crystal, space group, case, theory, frequency of the lowest Γ-point optical mode (negative values denote imaginary frequencies) [cm⁻¹]
Al2TlCo3, "P4/mmm, no. 123", with the lattice vectors of Co3GeAl2, PET-OMat-S (machine-learned potential), 120.1